Computed values

Formula  Space group  Case  Functional  Result  experiment
NaBN2H6  P2_1/c  -  r²SCAN  mean phonon frequency (Na) 157 cm-1; mean phonon frequency (B) 652 cm-1; mean phonon frequency (N) 598 cm-1; mean phonon frequency (H) 1541 cm-1  -
MnFeO3  Ibca  -  r2SCAN+U  density 5.00 g/cm³; energy above competing phases 17 meV/atom  MnFeO3 (bixbyite, Ia-3): density = 5.032 g/cm³ (X-ray)
β-TaON  P21/c  O 1s core level, reference: IrO2, in space group 136  r²SCAN  binding energy from the valence band top 528.65 eV; binding energy shift -1.35 eV; initial state part of the shift -2.47 eV; screening part of the shift 1.11 eV  -
Tl2PbIn2Cl6  C2/m  -  r2SCAN+rVV10  distance to the next valence band 0.71 eV  -